DFT results

- ordered Pd3Ga0.5Al0.5 (space group P4/mmm): r2SCAN average interband contribution to Im(ε) in the 800–2500 nm range 28
- SrAu4Si (strontium gold silicide) (space group Cmcm): r2SCAN average interband contribution to Im(ε) in the 800–2500 nm range 53
- TaV3Ga2C2 (tantalum vanadium gallium carbide) (space group P3m1): r2SCAN average interband contribution to Im(ε) in the 800–2500 nm range 26
- La2RhIr intermetallic (space group P2_1/m): r2SCAN average interband contribution to Im(ε) in the 800–2500 nm range 39
- Ni5Rh2Zn (space group Fmmm): r2SCAN average interband contribution to Im(ε) in the 800–2500 nm range 67
- TiTaPdAu (space group P4mm): r2SCAN average interband contribution to Im(ε) in the 800–2500 nm range 23
- Sr2AgAu4Sb3 (strontium silver gold antimonide) (space group P-4m2): r2SCAN+rVV10 average interband contribution to Im(ε) in the 800–2500 nm range 23
- Ba2AuZn3Sn4 (space group P-4m2): r2SCAN average interband contribution to Im(ε) in the 800–2500 nm range 27
- Hf2Ni2Ir4B (hafnium nickel iridium boride) (space group I4/mmm): r2SCAN average interband contribution to Im(ε) in the 800–2500 nm range 27
- Ca2Ag2Zn (space group P4/mbm): r2SCAN average interband contribution to Im(ε) in the 800–2500 nm range 32
- SrMoMnP2 (strontium molybdenum manganese phosphide) (space group I-4m2): r2SCAN average interband contribution to Im(ε) in the 800–2500 nm range 19
- Sc3Mo4 (space group I4/mmm): r2SCAN average interband contribution to Im(ε) in the 800–2500 nm range 34
- SrAg2P2 (strontium silver phosphide) (space group I4/mmm): r2SCAN average interband contribution to Im(ε) in the 800–2500 nm range 10
- CaVMnP2 (space group I-4m2): r2SCAN average interband contribution to Im(ε) in the 800–2500 nm range 15
- MgNi2H3 (magnesium nickel hydride) (space group Cmce): r2SCAN average interband contribution to Im(ε) in the 800–2500 nm range 7.1
- LaGe (lanthanum germanide) (space group Cmcm): r2SCAN average interband contribution to Im(ε) in the 800–2500 nm range 21